First-principles data

| formula | space group | case | functional | result |
|---|---|---|---|---|
| SrAg(SO4)2 | P-1 | - | r2SCAN meta-GGA | cV(298 K) 0.522 kJ/(kg K) |
| Ca2Cu9Zn8 | R-3m | (21-31) surface | r2SCAN meta-GGA | γ_surf 1.29 J m⁻² |
| Na2Li2TiO4 | C2/m | - | r2SCAN meta-GGA | ρ 2.914 g/cm^3; avg. NN distance rNN 1.990 Å; length of lattice vector a 10.77 Å; cell length b 3.069 Å; unit-cell edge length c 7.574 Å; conventional unit cell angle β 128.6 degrees |
| ScAg6Al6 | Immm | - | r2SCAN meta-GGA | ⟨q_Bader⟩(Sc) 1.57 e; ⟨q_Bader⟩(Ag) -1.05 e; ⟨q_Bader⟩(Al) 0.79 e |